Simulation summary

crystal, space group, theory, mean atomic volume [Å^3/atom]
CsAlH2, Cmcm, WC, 22.8
Ti4In3, P6/mmm, optB86b-vdW, 18.9
monoclinic AlTi3Zn2, "P2/m, No. 10", DFT (r2SCAN), 15.5
tetragonal Ag4La, "I4/mmm, No. 139", HSE12, 22.4